Simulation summary

formula & symmetry & case & theory & density of states within about 0.4 eV of the Fermi level [states/eV per atom] \\
\hline
W2Al2O7 & C2/m, No. 12 & at 2.5 GPa & OFR2 & 0.240 \\